[MACE-MPA-0 (machine-learned potential)] zirconium ruthenium carbide Zr6RuC [P-1, no. 2]: cell volume V = 155.1 Å³, number of formula units Z = 1
[r2SCAN+rVV10] platinum vanadium selenide Pt2VSe3 [P2_1/m, no. 11]: volume of the conventional unit cell (Z = 2) = 250.3 Å³
[GGA-PBE] Si5C [P3m1, no. 156]: volume of the unit cell = 101.5 Å³, number of formula units Z = 1
[BLYP] RbCdSbBr3Cl3 [P1, no. 1]: unit cell volume (Z = 1) = 355.7 Å³
[DFT-LDA] indium gallium nitride InGa2N3 [I-4m2, no. 119]: unit cell volume (12 atoms) = 149.7 Å³
[PET-OMat-S (machine-learned potential)] rutile MoO2: unit cell volume (6 atoms) = 71.89 Å³
[SevenNet-0 (machine-learned potential)] cubic perovskite SrTaO3 [Pm-3m]: volume of the conventional unit cell (5 atoms) = 67.33 Å³
[r²SCAN] palladium selenide Pd4Se [P-42_1c, no. 114]: unit cell volume (10 atoms) = 158.3 Å³
[GGA-PBEsol] MgCdPd4Ga2 intermetallic [P4/mmm, no. 123]: conventional cell volume = 120.5 Å³, number of formula units Z = 1
[r²SCAN] chromium rhodium sulfide Cr3Rh3S8 [P-1, no. 2]: cell volume V (Z = 1) = 230.0 Å³
[r²SCAN] Ag3Ga intermetallic [Pmmn, no. 59]: unit cell volume = 135.3 Å³, number of formula units Z = 2
[r²SCAN] BaRh2In intermetallic [R-3m, no. 166]: volume of the unit cell (hexagonal axes) = 310.9 Å³, number of atoms in the cell = 12, volume per atom = 25.91 Å³
[r2SCAN+rVV10] zinc titanium tin oxide Zn2TiSnO6 [R3, no. 146]: unit cell volume (hexagonal axes, Z = 3) = 323.2 Å³
[PBE+D3(BJ)] Ge2S2SeTe [P3m1, no. 156]: volume of the conventional unit cell (6 atoms) = 131.6 Å³
[r²SCAN] stannite Cu2CdSnSe4 [I-42m, no. 121]: volume of the conventional unit cell = 393.4 Å³, number of formula units Z = 2
[r²SCAN] nickel gallium aluminum sulfide Ni2GaAlS5 [P6_3mc, no. 186]: unit cell volume = 334.6 Å³, number of formula units Z = 2
[MACE-MPA-0 (machine-learned potential)] Zr3Rh3Al2Ga intermetallic [Amm2, no. 38]: unit cell volume (18 atoms) = 311.1 Å³
[GGA-PBEsol] gallium aluminum phosphide Ga2AlP3 [I-4m2, no. 119]: cell volume V = 242.6 Å³, number of atoms in the cell = 12
[GGA-PBEsol] nickel boride Ni2B [P6_3/mmc, no. 194]: volume of the conventional unit cell (Z = 2) = 53.76 Å³
[PET-OMat-S (machine-learned potential)] strontium silver gold antimonide Sr2AgAuSb2 [P-6m2, no. 187]: unit-cell volume (Z = 1) = 174.4 Å³
[r²SCAN] cadmium magnesium sulfide Cd2MgS3 [P6_3mc, no. 186]: unit cell volume = 293.9 Å³, number of formula units Z = 2
[DFT-LDA] GaAlNP [P3m1, no. 156]: volume of the unit cell = 60.85 Å³, number of atoms in the cell = 4
[r²SCAN] cubic YH3: conventional cell volume = 137.1 Å³, number of formula units Z = 4
[r²SCAN] Hf2GaO [P63/mmc]: volume of the unit cell (8 atoms) = 121.6 Å³, volume per atom = 15.20 Å³
[HSE06+D3] As2S3 [P-1, no. 2]: unit cell volume = 842.8 Å³, number of formula units Z = 8
[r²SCAN] Cd2Sn2AsP3 [Cm]: volume of the conventional unit cell = 842.8 Å³, number of formula units Z = 4
[GGA-PBEsol] indium gold antimonide InAu2Sb [R-3m, no. 166]: unit cell volume (hexagonal axes) = 267.1 Å³, number of atoms in the cell = 12
[optB86b-vdW] rocksalt UO: cell volume V (8 atoms) = 113.0 Å³
[r²SCAN] ZrNb3CN3 [Amm2, no. 38]: unit cell volume (Z = 2) = 180.6 Å³, volume per atom = 11.29 Å³
[DFT-LDA] Rb3Nb2AsSe11 [Cc, no. 9]: unit cell volume (Z = 4) = 1824 Å³, volume per atom = 26.82 Å³
[r²SCAN] tantalum platinum silicide TaPt7Si8 [Pm, no. 6]: unit-cell volume = 244.0 Å³, number of formula units Z = 1
[GGA-PBEsol] LiBiZnO2(SO4) [Pnma]: unit-cell volume = 497.2 Å³, number of atoms in the cell = 40